DFT results

We ran rev-vdW-DF2 on orthorhombic germanium(II) sulfide and found that its cell volume is 167.2 Å³ and its number of atoms in the cell is 8.

We ran r²SCAN+rVV10 on Ag6Be3Sn2MoTe11Cl (Cm) and found that its cell volume is 1400 Å³ and its number of formula units Z is 2.

We ran r²SCAN on KNbWO6 (P1) and found that its cell volume (Z = 4) is 566.3 Å³.

We ran GGA-PBEsol on TaSiGe (P3112) and found that its cell volume is 135.4 Å³ and its number of formula units Z is 3.

When ZrTi2O6 (C2) is calculated with SevenNet-0 (machine-learned potential), the cell volume (18 atoms) is 374.8 Å³.

When MgPd4Zn3 (P4/mmm) is calculated with r²SCAN, the cell volume is 114.3 Å³ and the number of formula units Z is 1.

When RhRu2O6 (Pnnm) is calculated with r²SCAN, the cell volume is 187.7 Å³, the number of atoms in the cell is 18 and the volume per atom is 10.43 Å³.

When Ca4SbAsBr2 (I-4m2) is calculated with r²SCAN, the cell volume (Z = 2) is 480.3 Å³.

When W2RhAl3 (R-3m) is calculated with GGA-PBEsol, the cell volume (hexagonal axes, 18 atoms) is 257.4 Å³.

We ran WC on RbO3Cl (R3m) and found that its cell volume (hexagonal axes) is 252.1 Å³ and its number of atoms in the cell is 15.

We ran WC on Ba2PtNi3 (R-3m) and found that its cell volume (hexagonal axes) is 330.4 Å³ and its number of atoms in the cell is 18.

When MgZn3Cd2O6 (Cm) is calculated with GGA-PBE, the cell volume (Z = 2) is 327.7 Å³ and the volume per atom is 13.65 Å³.

When Ag2BeSiTe4 (I-4) is calculated with HSEsol, the cell volume (16 atoms) is 434.4 Å³ and the volume per atom is 27.15 Å³.

When RbGaGe (P63/mmc) is calculated with SevenNet-0+D3(BJ) (machine-learned potential), the cell volume is 179.2 Å³, the number of atoms in the cell is 6 and the volume per atom is 29.87 Å³.

We ran r²SCAN on Y2Zn3Ga (Pmm2) and found that its cell volume is 120.2 Å³ and its number of formula units Z is 1.

When rhombohedral bismuth iodide is calculated with r²SCAN0, the cell volume (hexagonal axes, 24 atoms) is 1104 Å³ and the volume per atom is 46.02 Å³.